Computed values

r2SCAN with spin–orbit coupling run on full-Heusler AlVFe₂, n-type carriers (remark: The undoped crystal's own electrons and holes change the coefficient by 10 μV/K or more up to 10¹⁹ per cm³ at 300 K, up to 10²⁰ at 600 K and up to 10²⁰ at 900 K, and the second set's often at heavier doping and lower temperature too. Those values hang on the gap, and on giving electrons and holes the same relaxation time) finished: Seebeck coefficient at 300 K (doping 1e+18 per cm³) = -217 μV/K, Seebeck coefficient at 300 K (doping 1e+19 per cm³) = -264 μV/K, Seebeck coefficient at 300 K (doping 1e+20 per cm³) = -111 μV/K, Seebeck coefficient at 300 K (doping 1e+21 per cm³) = -32 μV/K
r2SCAN run on Mg₂Li₂Si₄O₁₁ (No. 2) finished: mean phonon frequency (Li) = 325 cm-1, mean phonon frequency (Mg) = 299 cm-1, mean phonon frequency (Si) = 601 cm-1, mean phonon frequency (O) = 517 cm-1